CrMo (space group Fd-3m) (same cell size and shape as VMo) was studied in SCAN, where its magnetic moment equals 0.00 μB per atom.
alpha-scandium oxyhydroxide (space group Pnma) was studied in r2SCAN+rVV10, where its magnetic moment equals 0.00 μB per atom.
Within hybrid DFT (HSE06), indium vanadate-V is found to have a magnetic moment of 0.00 μB per atom.
Within DFT (r2SCAN), YHfCu2Ga2 (space group P-6m2) is found to have a magnetic moment of 0.12 μB per atom.
Tl5CeSe4 (space group C2/m) was studied in r2SCAN+rVV10, where its magnetic moment equals 0.00 μB per atom.
RbNaOsCl6 (space group C2) was studied in r2SCAN+rVV10, where its magnetic moment equals 0.00 μB per atom.
EuPtSi (space group P213) was studied in DFT (r2SCAN), where its magnetic moment equals 2.32 μB per atom.
Within r2SCAN+U, MgMn2O(PO4)2 (space group Pnma) is found to have a magnetic moment of 0.57 μB per atom.
Within DFT (r2SCAN), La4PdZn (space group P4/mcc) is found to have a magnetic moment of 0.00 μB per atom.
Na3GeSe3 (space group P21/c) was studied in r2SCAN+rVV10, where its magnetic moment equals 0.00 μB per atom.
C10H10CoN4O4 (space group P21/c) was studied in r2SCAN+rVV10, where its magnetic moment equals 0.10 μB per atom.
EuCrF5 (space group P21/c) was studied in r2SCAN+U, where its magnetic moment equals 1.43 μB per atom.
Within hybrid DFT (HSE06), Sr3Ta4O12F2 (space group R-3m) is found to have a magnetic moment of 0.00 μB per atom.
Within DFT (r2SCAN), CuAuGe (space group Pmm2) is found to have a magnetic moment of 0.00 μB per atom.
LaMnF5 (space group C2/c) was studied in r2SCAN+U, where its magnetic moment equals 0.00 μB per atom.
Within r2SCAN+rVV10, Cu2MgIn2S5 (space group I-42d) is found to have a magnetic moment of 0.00 μB per atom.
Within vdW-DF-cx, SrGa2Br6 (space group R3) is found to have a magnetic moment of 0.00 μB per atom.
Within optB88-vdW, a (100)-oriented slab of Sr2IrO3 (~7 Å thick, indexed on the ordered crystal's axes, outermost Ir replaced by Co) is found to have a magnetic moment of 0.18 μB per atom.
Within r2SCAN+rVV10, Cs4NaCe3Te8 (space group R-3m) is found to have a magnetic moment of 0.00 μB per atom.
Within DFT (r2SCAN), Sr5Tl3 (space group I4/mcm) is found to have a magnetic moment of 0.00 μB per atom.
HfTi2N (space group C2/m) was studied in DFT (r2SCAN), where its magnetic moment equals 0.00 μB per atom.
lithium manganese oxide (space group P4332) was studied in r2SCAN+U, where its magnetic moment equals 0.29 μB per atom.
Within DFT (r2SCAN), FeBe4 (space group I4/m) is found to have a magnetic moment of 0.00 μB per atom.
Within DFT (r2SCAN), Sr2EuSbO6 (space group R-3) is found to have a magnetic moment of 0.60 μB per atom.
Cu3AsO3 (space group I-43d) was studied in r2SCAN+U, where its magnetic moment equals 0.00 μB per atom.
Within DFT (r2SCAN), LuTaRu4Sn2 (space group R-3m) is found to have a magnetic moment of 0.00 μB per atom.
Within DFT (r2SCAN), Li2ThAu4 (space group I4/mmm) is found to have a magnetic moment of 0.00 μB per atom.
Within r2SCAN+rVV10, Ag2MnGeTe4 (space group I-42m) is found to have a magnetic moment of 0.00 μB per atom.
V7Co (space group I4/mmm) was studied in DFT (r2SCAN), where its magnetic moment equals 0.01 μB per atom.
RuPt5 (space group C2/m) was studied in DFT (r2SCAN), where its magnetic moment equals 0.00 μB per atom.
Within DFT (r2SCAN), Mn4BBi2 (space group I4/mcm) is found to have a magnetic moment of 1.97 μB per atom.
Within AM05, Sc5Sn3 (space group P63/mcm) is found to have a magnetic moment of 0.00 μB per atom.